Computed values

crystal; symmetry; functional; result
Ir₂Co₃Ca₂B₄; Fmmm, #69; r2SCAN; mean atomic volume 12.2 Å3/atom
PdHgCs₂F₆; I4/mmm, #139; r2SCAN shifted to the HSE06 gap; "zero-frequency electronic refractive index 1.71; optical dielectric constant 2.92; 589 nm refractive index 1.76; birefringence Δn at long wavelengths 0.073; birefringence at a wavelength of 589 nm 0.124; reciprocal dispersive power 13"